DFT results

formula & space group & functional & result \\
\hline
Be$_2$Br$_6$Co & #15 & r²SCAN+U+rVV10 & distance to the next valence band of its spin 0.08 eV \\
C$_{22}$H$_{32}$CoN$_2$O$_{10}$ & #1 & r²SCAN+rVV10 & distance to the next valence band of its spin 0.10 eV; distance to the valence top of the other spin 0.04 eV \\
NaO$_6$OsPr$_2$ & #14 & r²SCAN & distance to the next valence band of its spin 0.00 eV \\
H$_2$MgO$_{10}$P$_2$V$_2$ & #2 & r²SCAN+U & distance to the next valence band of its spin 0.19 eV \\
Cl$_{12}$MnRb$_4$Sb & #123 & r²SCAN+U+rVV10 & distance to the next valence band of its spin 0.75 eV \\
CsEuMnO$_3$ & #63 & r²SCAN+U & distance to the next valence band of its spin 0.00 eV \\
orthorhombic Cr$_2$Mo$_3$O$_{12}$ & - & r²SCAN+U & distance to the next valence band of its spin 0.00 eV \\
Lu$_3$Ni$_5$O$_{12}$ & #230 & r²SCAN+U & distance to the next valence band of its spin 0.00 eV \\
α-LiO$_5$PV & - & r²SCAN+U & distance to the next valence band of its spin 0.04 eV \\
Cr$_4$S$_8$Sn & #216 & r²SCAN & distance to the next valence band of its spin 0.07 eV \\
Li$_2$NpO$_6$Pb$_2$ & #147 & r²SCAN+rVV10 & distance to the next valence band of its spin 0.42 eV; distance to the valence top of the other spin 0.36 eV \\
Cu3Mo2O8(OH)2 & P-1 & r²SCAN & distance to the next valence band of its spin 0.00 eV \\